Simulation summary

Compound & Space group & Method & Result \\
\hline
Ti$_2$CrCN$_2$ & No. 42 & r2SCAN & cell volume V (24 atoms) 227.0 Å³; volume per atom 9.459 Å³ \\
ordered In$_{0.375}$Ga$_{0.625}$P$_{0.25}$As$_{0.75}$ & No. 160 & PBEsol & cell volume V (hexagonal axes, 48 atoms) 1154 Å³ \\